First-principles data

Crystal & Symmetry & Functional & Remark & Alloy formation enthalpy from the Fm$\bar{3}$m parent compounds Ba$_2$AuP and Ba$_2$AuAs [meV per atom] \\
\hline
Ba6Au3AsP2 & Immm & DFT-LDA & doubtful: it includes the strain energy of another functional's geometry & -0.386 \\